Crystal & Space group & Functional & Long-wavelength refractive index & Optical dielectric constant & n at 589 nm & Birefringence Δn at long wavelengths & Birefringence at a wavelength of 589 nm & ν_d \\
\hline
Sr4GaRuO8 (strontium gallium ruthenium oxide) & Cmmm & r2SCAN shifted to the HSE06 gap & 2.12 & 4.51 & 2.24 & 0.051 & 0.097 & 9.5 \\
KTlF4 & P31 & r2SCAN shifted to the HSE06 gap & 1.57 & 2.47 & 1.59 & 0.026 & 0.028 & 36 \\
C6H10Ba2O12S2 & P2_1/m & r2SCAN+rVV10 shifted to the HSE06 gap & 1.70 & 2.89 & 1.73 & 0.219 & 0.258 & 29 \\
Li2BaTcCl8 (lithium barium technetium chloride) & P-1 & r2SCAN+rVV10 shifted to the HSE06 gap & 1.88 & 3.52 & 1.95 & 0.070 & 0.094 & 15 \\